Formula  Space group  Functional  Electronic heat capacity coefficient [mJ/(mol K²)]
intermetallic PtNi2Ga  I-4m2, No. 119  PBEsol+DMFT  15.484
intermetallic ZnPd3  P63/mmc, No. 194  PBEsol+DMFT  4.080